{"compound": "Au2GaMn", "space_group": "Fm-3m, No. 225", "method": "HSE06 hybrid DFT", "remark": "doubtful: it includes the strain energy of another functional's geometry", "formation energy from the elements [eV per atom]": -0.28}
{"compound": "Al6Mo2NbPt2", "space_group": "Cm, No. 8", "method": "r2SCAN+SOC", "remark": "doubtful: it includes the strain energy of another functional's geometry", "formation energy from the elements [eV per atom]": -0.37}
{"compound": "GaIrMgZr", "space_group": "F-43m, No. 216", "method": "RPA@r2SCAN", "formation energy from the elements [eV per atom]": -0.62}
{"compound": "Al4O7Sr", "space_group": "C2/c, No. 15", "method": "DFT-LDA", "remark": "doubtful: it includes the strain energy of another functional's geometry", "formation energy from the elements [eV per atom]": -3.42}
{"compound": "GaIrMgRh", "space_group": "F-43m, No. 216", "method": "r2SCAN meta-GGA", "formation energy from the elements [eV per atom]": -0.62}
{"compound": "MoSi2Ti3", "space_group": "Fmm2, No. 42", "method": "r2SCAN meta-GGA", "formation energy from the elements [eV per atom]": -0.67}
{"compound": "Ge3Nb4SiTa4", "space_group": "Amm2, No. 38", "method": "r2SCAN meta-GGA", "formation energy from the elements [eV per atom]": -0.40}
{"compound": "Fe3Pb", "space_group": "P63/mmc", "method": "DFT (PBEsol)", "formation energy from the elements [eV per atom]": 0.28}
{"compound": "IrTa", "space_group": "Pm-3m, No. 221", "method": "rSCAN", "remark": "doubtful: it includes the strain energy of another functional's geometry", "formation energy from the elements [eV per atom]": -0.28}
{"compound": "Ce2Li3S6Zr", "space_group": "C2/m, No. 12", "method": "r2SCAN meta-GGA", "formation energy from the elements [eV per atom]": -1.92}
{"compound": "C4NbTaTi2", "space_group": "I-4m2, No. 119", "method": "r2SCAN meta-GGA", "formation energy from the elements [eV per atom]": -0.88}
{"compound": "Ba3Ni3Zn", "space_group": "Cmcm, No. 63", "method": "r2SCAN meta-GGA", "formation energy from the elements [eV per atom]": 0.03}
{"compound": "Al2Ga3N3Sb2", "space_group": "Cm, No. 8", "method": "SevenNet-l3i5 (machine-learned potential)", "formation energy from the elements [eV per atom]": -0.21}
{"compound": "Ta2Te", "space_group": "P4/nmm, No. 129", "method": "vdW-DF3-opt2", "formation energy from the elements [eV per atom]": -0.21}
{"compound": "F19O3Pb3V4", "space_group": "Cc, No. 9", "method": "r2SCAN+U", "formation energy from the elements [eV per atom]": -2.78}
{"compound": "Ti4MoWNi2", "space_group": "P4/mmm", "method": "r2SCAN+rVV10", "formation energy from the elements [eV per atom]": -0.22}